SrCO3 in P2_1/m
functional: HSE06
theoretical direct gap Eg^dir: 6.67 eV
bandgap calculated with spin–orbit coupling (SOC): 6.52 eV

BaAg2Te2 in Pnma
functional: r2SCAN+rVV10
theoretical direct gap Eg^dir: 1.10 eV
bandgap calculated with spin–orbit coupling (SOC): 0.98 eV

TeSe2 in C2
functional: HSE06
theoretical direct gap Eg^dir: 1.25 eV
bandgap calculated with spin–orbit coupling (SOC): 1.08 eV
theoretical smallest direct gap including spin–orbit coupling (SOC): 1.10 eV

Cs3Bi7Se12 in Cm
functional: r2SCAN+rVV10
theoretical direct gap Eg^dir: 0.91 eV
bandgap calculated with spin–orbit coupling (SOC): 0.37 eV